Calculated properties

orthorhombic SrLa<sub>3</sub>MgAlO<sub>8</sub> in Amm2, No. 38; DFT (r2SCAN); field gradient Vzz (Sr): -4.32 ×10²¹ V/m²; field gradient's asymmetry (Sr): 0.18; quadrupole coupling size (Sr): 31.8 MHz; highest NQR line (Sr): 5.29 MHz; field gradient Vzz (Mg): 2.32 ×10²¹ V/m²; field gradient's asymmetry (Mg): 0.03